Simulation summary

## triclinic Zn3(HPO4)(SeO3)2·H2O (space group P-1)
r²SCAN shifted to the HSE06 gap results
n(0): 1.74
ε∞: 3.04
RI at 589 nm: 1.76
long-wavelength refractive-index anisotropy: 0.059
birefringence at 589 nm: 0.062
constringence: 49

## γ-aluminum trihydride
r²SCAN shifted to the HSE06 gap results
n(0): 1.88
ε∞: 3.54
RI at 589 nm: 1.93
long-wavelength refractive-index anisotropy: 0.051
birefringence at 589 nm: 0.057
constringence: 25

## tetragonal RaHg2F8 (space group I422)
r²SCAN shifted to the HSE06 gap results
n(0): 1.69
ε∞: 2.84
RI at 589 nm: 1.77
long-wavelength refractive-index anisotropy: 0.111
birefringence at 589 nm: 0.168
photon energy hν at the 1 per micron onset of direct absorption: 2.37 eV

## monoclinic C12H10MnN2O6 (space group C2/c)
r²SCAN+rVV10 shifted to the HSE06 gap results
n(0): 1.82
ε∞: 3.32
RI at 589 nm: 1.89
long-wavelength refractive-index anisotropy: 0.350
birefringence at 589 nm: 0.411
constringence: 13

## SrCaSn2O6 (space group Pmc21)
r²SCAN shifted to the HSE06 gap results
n(0): 1.92
ε∞: 3.70
RI at 589 nm: 1.96
long-wavelength refractive-index anisotropy: 0.009
birefringence at 589 nm: 0.009
constringence: 33

## trigonal TmCrTeO6 (space group P-31c)
r²SCAN+U shifted to the HSE06 gap results
n(0): 1.94
ε∞: 3.77
RI at 589 nm: 1.97
long-wavelength refractive-index anisotropy: 0.091
birefringence at 589 nm: 0.100
constringence: 41

## rhombohedral Ba2SrU3N8 (space group R3m)
r²SCAN shifted to the HSE06 gap results
n(0): 2.57
ε∞: 6.61
RI at 589 nm: 2.80
long-wavelength refractive-index anisotropy: 0.359
birefringence at 589 nm: 0.468
photon energy hν at the 1 per micron onset of direct absorption: 2.57 eV

## monoclinic Rb3Sr2PaTe6 (space group C2/m)
r²SCAN shifted to the HSE06 gap with spin–orbit coupling results
n(0): 2.29
ε∞: 5.24
RI at 589 nm: 2.61
long-wavelength refractive-index anisotropy: 0.077
birefringence at 589 nm: 0.170
photon energy hν at the 1 per micron onset of direct absorption: 2.16 eV

## triclinic C11H12N2S (space group P-1)
r²SCAN+rVV10 shifted to the HSE06 gap results
n(0): 1.83
ε∞: 3.35
RI at 589 nm: 1.89
long-wavelength refractive-index anisotropy: 0.407
birefringence at 589 nm: 0.480
constringence: 20

## Sr2PbUS6 (space group R3)
r²SCAN+rVV10 shifted to the HSE06 gap results
n(0): 2.64
ε∞: 6.97
RI at 589 nm: 3.30
long-wavelength refractive-index anisotropy: 0.001
birefringence at 589 nm: 0.007
photon energy hν at the 1 per micron onset of direct absorption: 1.99 eV

## monoclinic Na2CaUSe4 (space group P2/m)
r²SCAN+rVV10 shifted to the HSE06 gap results
n(0): 2.22
ε∞: 4.94
RI at 589 nm: 2.34
long-wavelength refractive-index anisotropy: 0.161
birefringence at 589 nm: 0.235
photon energy hν at the 1 per micron onset of direct absorption: 2.69 eV

## trigonal Cs3LiMg2Cl8 (space group P-3m1)
r²SCAN+rVV10 shifted to the HSE06 gap results
n(0): 1.62
ε∞: 2.63
RI at 589 nm: 1.64
long-wavelength refractive-index anisotropy: 0.015
birefringence at 589 nm: 0.016
constringence: 51

## tetragonal titanium disulphide (space group I4/m)
r²SCAN shifted to the HSE06 gap results
n(0): 3.46
ε∞: 12.0
RI at 589 nm: 4.46
long-wavelength refractive-index anisotropy: 0.601
birefringence at 589 nm: 0.429
photon energy hν at the 1 per micron onset of direct absorption: 1.14 eV
observed: TiS2 (P-3m1): refractive index = 3.7, electronic permittivity = 13.7 (in the basal plane, infrared reflectivity)

## orthorhombic BaSn2S4 (space group Pnma)
r²SCAN+rVV10 shifted to the HSE06 gap results
n(0): 2.40
ε∞: 5.76
RI at 589 nm: 2.65
long-wavelength refractive-index anisotropy: 0.100
birefringence at 589 nm: 0.136
photon energy hν at the 1 per micron onset of direct absorption: 2.25 eV

## gamma-dicobalt silicate
r²SCAN+U shifted to the HSE06 gap results
n(0): 1.90
ε∞: 3.62
RI at 589 nm: 1.94
constringence: 37
photon energy hν at the 1 per micron onset of direct absorption: 4.06 eV
computed excess of the optical onset over the energy gap: 0.43 eV
observed: Co2SiO4 (beta (modified spinel), Imma): refractive index = 1.95 (at 589 nm, greatest principal value)

## Cu3ZnF8 (space group P1)
r²SCAN shifted to the HSE06 gap results
n(0): 1.55
ε∞: 2.41
RI at 589 nm: 1.57
long-wavelength refractive-index anisotropy: 0.105
birefringence at 589 nm: 0.118
constringence: 34

## monoclinic Co3CrO8 (space group Cc)
r²SCAN+U shifted to the HSE06 gap results
n(0): 3.05
ε∞: 9.29
RI at 589 nm: 2.92
long-wavelength refractive-index anisotropy: 0.358
birefringence at 589 nm: 0.639
photon energy hν at the 1 per micron onset of direct absorption: 1.73 eV

## monoclinic PbP2O6 (space group P2_1/c)
r²SCAN shifted to the HSE06 gap with spin–orbit coupling results
n(0): 1.75
ε∞: 3.06
RI at 589 nm: 1.78
long-wavelength refractive-index anisotropy: 0.007
birefringence at 589 nm: 0.008
constringence: 41
observed: PbP2O6 (amorphous): refractive index = 1.772 (at 546.1 nm)

## tetragonal SrBiPaO2 (space group I4mm)
r²SCAN shifted to the HSE06 gap results
n(0): 4.49
ε∞: 20.2
RI at 589 nm: 4.01
long-wavelength refractive-index anisotropy: 1.673
birefringence at 589 nm: 1.140
photon energy hν at the 1 per micron onset of direct absorption: 0.54 eV

## orthorhombic TlBrO4 (space group Pnma)
r²SCAN shifted to the HSE06 gap results
n(0): 1.84
ε∞: 3.38
RI at 589 nm: 1.87
long-wavelength refractive-index anisotropy: 0.030
birefringence at 589 nm: 0.034
constringence: 33

## Na4MnO4 (space group P-1)
r²SCAN+U shifted to the HSE06 gap results
n(0): 1.76
ε∞: 3.09
RI at 589 nm: 1.84
long-wavelength refractive-index anisotropy: 0.132
birefringence at 589 nm: 0.187
photon energy hν at the 1 per micron onset of direct absorption: 2.56 eV

## triclinic Ca2CrTa2O8 (space group P-1)
r²SCAN+U shifted to the HSE06 gap results
n(0): 2.00
ε∞: 4.01
RI at 589 nm: 2.05
long-wavelength refractive-index anisotropy: 0.088
birefringence at 589 nm: 0.094
constringence: 30

## C24H16N2 (space group Cm)
r²SCAN+rVV10 shifted to the HSE06 gap results
n(0): 1.95
ε∞: 3.82
RI at 589 nm: 2.05
long-wavelength refractive-index anisotropy: 0.460
birefringence at 589 nm: 0.536
constringence: 12

## monoclinic SrCa2MoO6 (space group P2_1/c)
r²SCAN shifted to the HSE06 gap results
n(0): 2.10
ε∞: 4.41
RI at 589 nm: 2.18
long-wavelength refractive-index anisotropy: 0.043
birefringence at 589 nm: 0.051
constringence: 18